Calculated properties

| compound | symmetry | method | remark | Curie–Weiss temperature [K] | lab value |
|---|---|---|---|---|---|
| Gd2SBr2 | R-3m, no. 166 | r2SCAN | - | -144 | - |
| MnNiP2O7 | C2, no. 5 | r2SCAN+U | - | -7.2 | - |
| NbTiO4 | C2/m, no. 12 | r2SCAN+U | - | -92 | - |
| ScLa2Si2 | Immm, no. 71 | r2SCAN | With all its spins parallel, the crystal lies 67 meV per spin above this order in r2SCAN, which is far more than in the model. So its spins don't follow the model, and none of these values can be relied on | -54 | - |
| Al2InSc5 | I4/mcm, no. 140 | r2SCAN | - | 39 | - |
| C14H8Cu2N14 | P21/c, no. 14 | r2SCAN+rVV10 | - | -8.4 | - |
| Ra2NiO6H6 | P21/c, no. 14 | r2SCAN+U | - | -9.5 | - |
| beta-FeSO4 | - | r2SCAN+U | - | -16 | FeSO4 (phase not stated): Curie-Weiss temperature = -30.5 K |
| CsGdCoO3 | Cmcm | r2SCAN | - | -124 | - |